VTa5Sb2 [P-4m2]
functional: DFT (r2SCAN)
remark: metallic, and in good metals electrons carry most of the heat
bulk-to-shear modulus ratio: 2.18
longitudinal sound velocity vL: 4.75 km/s
sound velocity vT (shear mode): 2.53 km/s
Debye velocity: 2.83 km/s
characteristic Debye temperature Θ: 322 K
minimum lattice thermal conductivity κ_min: 0.80 W/m·K

ordered HfFeIrGa0.5Al0.5 [P-4m2]
functional: DFT (r2SCAN)
bulk-to-shear modulus ratio: 1.79
longitudinal sound velocity vL: 5.27 km/s
sound velocity vT (shear mode): 2.98 km/s
Debye velocity: 3.31 km/s
characteristic Debye temperature Θ: 404 K
minimum lattice thermal conductivity κ_min: 1.0 W/m·K